{"formula": "BrI3Mn2", "sg": "No. 156", "xc": "r2SCAN+rVV10", "remark": "the magnetic order is undecided", "largest atom-resolved magnetic moment [Bohr magnetons]": 4.54, "net magnetization [T]": 0.00, "lowest energy among non-FM spin configurations, referenced to FM [meV per magnetic atom]": -2}
{"formula": "GeSe2Sn", "sg": "No. 26", "case": "under biaxial strain of +1.5% in the (001) plane, other dimensions fixed", "xc": "LDA", "CBM effective mass [m0]": 0.25}
{"formula": "RuRhH6", "sg": "Imm2", "case": "no spin", "xc": "r2SCAN", "atomic volume [Å3/atom]": 6.7}
{"formula": "HgTiO3", "sg": "R-3c", "xc": "r2SCAN, of the electrons alone, at long wavelengths", "refr. index": 2.758, "birefringence Δn": 0.127}
{"formula": "yttrium orthoaluminate", "sg": "No. 167", "case": "ε_[0001] = +1%, uniaxial", "xc": "PBEsol", "theoretical electronic band gap [eV]": 5.07}
{"formula": "Cr2TiO8", "sg": "C2/m", "xc": "r2SCAN+U", "mass per unit volume [g cm⁻³]": 3.02, "energy above the lowest-energy combination of other phases [meV atom⁻¹]": 16}
{"formula": "Li5Mg3MoO8F", "sg": "P1", "xc": "r2SCAN", "formation energy [eV/atom]": -2.56}
{"formula": "CuNa2P", "sg": "No. 63", "xc": "r2SCAN", "electron–phonon contribution to dE_g/dT near 300 K (r2SCAN phonons, no thermal expansion) [meV/K]": -0.128}
{"formula": "BaSr2", "sg": "No. 164", "xc": "r2SCAN", "theoretical electronic band gap [eV]": 0.00}
{"formula": "As4CaCo4Cs", "sg": "No. 123", "xc": "r2SCAN", "magnetization M [μB per atom]": 0.00}
{"formula": "Cs2O11V4", "sg": "No. 12", "case": "spin-restricted", "xc": "r2SCAN+U", "mass per unit volume [g cm⁻³]": 2.65}
{"formula": "Ba7Cl3H7O2", "sg": "No. 160", "case": "gap: HSE06, wavelength: 589, thickness: 500", "xc": "r2SCAN+rVV10 with independent particles and HSE06's gap, at long wavelengths", "zero-frequency IPA refractive index n(0)": 1.89, "zero-frequency birefringence at the independent-particle level": 0.013}
{"formula": "Mg in Al14Ga18In4N36", "xc": "VASP (PBE+U)", "energy level above the valence-band maximum (VBM) [eV]": 0.3122, "base-10 logarithm of the hole capture coefficient [cm³/s]": -5.14, "PL energy [eV]": 2.64, "radiative capture coefficient Cn [10⁻¹³ cm³/s]": 0.444}
{"formula": "Au5Sn", "sg": "R32", "case": "+0.8% uniaxial strain along [0001]", "xc": "PW91", "D(E) averaged from about 0.2 eV below to about 0.2 eV above EF [states/eV per atom]": 0.241}
{"formula": "F5HgNi", "sg": "No. 15", "xc": "r2SCAN+U", "largest atom-resolved magnetic moment [Bohr magnetons]": 0.96, "net magnetization [T]": 0.00, "lowest energy among non-FM spin configurations, referenced to FM [meV per magnetic atom]": -38}
{"formula": "AgErF4", "sg": "No. 123", "xc": "HSE06", "remark": "4f levels left out", "theoretical electronic band gap [eV]": 4.74}
{"formula": "BiKO2", "sg": "No. 15", "xc": "r2SCAN", "mass per unit volume [g cm⁻³]": 6.09, "energy above the lowest-energy combination of other phases [meV atom⁻¹]": -51, "crystal binding energy relative to isolated atoms [eV/atom]": 3.70}
{"formula": "FeSiTa", "sg": "No. 62", "xc": "r2SCAN", "E(lowest non-altermagnetic order) − E(lowest altermagnetic order) [meV per magnetic atom]": 30.6, "mean altermagnetic band splitting [eV]": 0.081, "maximum altermagnetic splitting ΔE_max [eV]": 0.43, "current spin polarization P (maximized over direction) [%]": 4}
{"formula": "Al2C2HfZr3", "sg": "No. 156", "xc": "PBEsol", "elastic stiffness coefficient c33 [GPa]": 243.4, "elastic stiffness coefficient c44 [GPa]": 97.39, "Voigt-Reuss-Hill Poisson ratio ν_VRH": 0.202, "polycrystalline longitudinal sound velocity [km s⁻¹]": 6.404, "S-wave velocity of the polycrystalline material [km s⁻¹]": 3.914, "elastic-constant Debye temperature TD [K]": 502.1}
{"formula": "ruthenium monoboride", "sg": "No. 109", "xc": "r2SCAN", "formation energy [eV/atom]": -0.33}
{"formula": "alpha-quartz GeO2", "sg": "P3221", "xc": "PBEsol", "theoretical electronic band gap [eV]": 3.37, "observed": "band gap 6.6 eV (hexagonal, quartz type)"}
{"formula": "BiCs3Se3", "sg": "No. 198", "xc": "r2SCAN+rVV10", "magnetization M [μB per atom]": 0.00}
{"formula": "Cd3Hg", "sg": "No. 166", "xc": "r2SCAN", "magnetization M [μB per atom]": 0.00}
{"formula": "calcium thiocyanate", "sg": "No. 12", "xc": "r2SCAN+rVV10", "magnetization M [μB per atom]": 0.00}
{"formula": "Ba2MoO6Ta", "sg": "No. 123", "xc": "r2SCAN", "largest atom-resolved magnetic moment [Bohr magnetons]": 1.18, "net magnetization [T]": 0.00, "magnitude of the spin polarization at the Fermi level [%]": 0.0, "lowest energy among non-FM spin configurations, referenced to FM [meV per magnetic atom]": -385}
{"formula": "CuPt-ordered AlAs2Ga", "xc": "HSE06@PBE", "theoretical widest DOS gap near the Fermi level EF [eV]": 1.318, "theoretical E_LUMO − E_HOMO [eV]": 1.318}
{"formula": "PPd6(001) slab", "sg": "No. 123", "xc": "r2SCAN", "work function Φ [eV]": 5.29}
{"formula": "AuN2Th2", "sg": "No. 139", "xc": "r2SCAN", "atomic volume [Å3/atom]": 20.9}
{"formula": "lead fluorochloride", "sg": "No. 157", "xc": "r2SCAN+rVV10", "mass per unit volume [g cm⁻³]": 7.15, "energy above the lowest-energy combination of other phases [meV atom⁻¹]": 76, "crystal binding energy relative to isolated atoms [eV/atom]": 3.78, "observed": "PbClF (matlockite, P4/nmm): density 7.05 g/cm³"}
{"formula": "cubic lithium bismuthide", "xc": "PBE+D3", "theoretical min. direct gap [eV]": 1.341}
{"formula": "BaLaO4Sc", "sg": "No. 63", "xc": "r2SCAN", "mass per unit volume [g cm⁻³]": 5.85, "energy above the lowest-energy combination of other phases [meV atom⁻¹]": -1, "crystal binding energy relative to isolated atoms [eV/atom]": 6.61}
{"formula": "Pb2ZnI6", "sg": "Pm", "xc": "r2SCAN+rVV10", "mass per unit volume [g cm⁻³]": 5.58, "energy above the lowest-energy combination of other phases [meV atom⁻¹]": 34, "crystal binding energy relative to isolated atoms [eV/atom]": 2.52}